With HSE06, we obtain for TaYMgSrO6 (No. 216) a unit cell volume of 488.0 Å³, a number of atoms in the cell of 40 and a volume per atom of 12.20 Å³.
Calculations on BBO (No. 74) with r²SCAN yield a unit cell volume (Z = 4) of 312.2 Å³.
Calculations on TaSnS2Se2 (P3m1) with r2SCAN+D3(BJ) yield a unit cell volume (6 atoms) of 133.9 Å³ and a volume per atom of 22.31 Å³.
With MACE-MPA-0 (machine-learned potential), we obtain for Al3GaO6 (R3) a unit cell volume (hexagonal axes, 30 atoms) of 270.9 Å³.